formula  symmetry  system  functional  remark  average DOS within approximately ±0.4 eV of the Fermi level [states/eV per atom]
TaMoCuAl8  Cm, #8  neutral antisite copper on the aluminum sublattice (Cu_Al) (next to 7 Al, 3 Cu and 2 Mo), 33-atom cell  SG4  doubtful: the average over energy may be far from the value at the Fermi level itself, and can even change the other way  0.277